According to r²SCAN+rVV10, the Bi (0001)–1L-α-In2Se3 (octahedral In down) interface has an unrelaxed work of separation W_sep of 0.333 J/m2, an interface distance d of 3.126 Å, a work function Φ of the contact of 4.222 eV and a vacuum-level shift ΔE_vac upon sheet adsorption of -0.422 eV.

At the r²SCAN+rVV10 level, the Pt (110)–1L-MoSi2N4 interface shows an unrelaxed work of separation W_sep of 0.747 J/m2, an interface distance d of 2.378 Å, a work function Φ of the contact of 5.362 eV and a vacuum-level shift ΔE_vac upon sheet adsorption of -1.432 eV.

At the r²SCAN+rVV10 level, monolayer PtS2 on Ti3C2Cl2 shows an unrelaxed work of separation W_sep of 0.246 J/m2, an interface distance d of 3.34 Å, a work function Φ of the contact of 4.51 eV and a vacuum-level shift ΔE_vac upon sheet adsorption of 0.253 eV.

According to r²SCAN+rVV10, the Rh (111)–1L-PtS2 interface has an unrelaxed work of separation W_sep of 2.015 J/m2, an interface distance d of 2.037 Å, a work function Φ of the contact of 5.232 eV and a vacuum-level shift ΔE_vac upon sheet adsorption of 0.190 eV.

According to r²SCAN+rVV10, the AuIn2 (111)–1L-InSe interface has an unrelaxed work of separation W_sep of 0.357 J/m2, an interface distance d of 2.863 Å, a work function Φ of the contact of 4.212 eV and a vacuum-level shift ΔE_vac upon sheet adsorption of 0.096 eV.

According to r²SCAN+rVV10, the Mo (110)–1L-WSe2 interface has an unrelaxed work of separation W_sep of 1.28 J/m2, an interface distance d of 2.53 Å, a work function Φ of the contact of 4.77 eV and a vacuum-level shift ΔE_vac upon sheet adsorption of -0.584 eV.

According to r²SCAN+rVV10, the TaS2–1L-BiOBr interface has an unrelaxed work of separation W_sep of 0.229 J/m2, an interface distance d of 3.34 Å, a work function Φ of the contact of 6.13 eV and a vacuum-level shift ΔE_vac upon sheet adsorption of -0.0886 eV.

According to r²SCAN+rVV10, the NiAl (110)–1L-MoSSe (S side down) interface has an unrelaxed work of separation W_sep of 0.876 J/m2, an interface distance d of 2.33 Å, a work function Φ of the contact of 4.87 eV and a vacuum-level shift ΔE_vac upon sheet adsorption of -0.655 eV.

According to r²SCAN+rVV10, the Cu (100)–1L-ZrS3 interface (remark: the sheet didn't stay whole) has an unrelaxed work of separation W_sep of 2.20 J/m2, an interface distance d of 2.14 Å, a work function Φ of the contact of 4.65 eV and a vacuum-level shift ΔE_vac upon sheet adsorption of 0.340 eV.

At the r²SCAN+rVV10 level, the In (101)–1L-α-In2Se3 (octahedral In down) interface shows an unrelaxed work of separation W_sep of 0.532 J/m2, an interface distance d of 2.941 Å and a work function Φ of the contact of 3.976 eV.

According to r²SCAN+rVV10, monolayer HfS2 on Ru(11-20) (remark: the sheet didn't stay whole) has an unrelaxed work of separation W_sep of 2.811 J/m2, an interface distance d of 1.344 Å, a work function Φ of the contact of 4.446 eV and a vacuum-level shift ΔE_vac upon sheet adsorption of 0.716 eV.

According to r²SCAN+rVV10, monolayer α-In2Se3 (octahedral In down) on Al(110) (remark: the sheet didn't stay whole) has an unrelaxed work of separation W_sep of 1.480 J/m2, an interface distance d of 2.142 Å and a work function Φ of the contact of 4.142 eV.